[DFT-r2SCAN] TaAl [R-3m, #166]: unit cell volume (hexagonal axes) = 973.2 Å³, number of atoms in the cell = 60, volume per atom = 16.22 Å³
[DFT-PBE] Nd2NiPbSb [Pmm2, #25]: unit cell volume (5 atoms) = 138.5 Å³, volume per atom = 27.70 Å³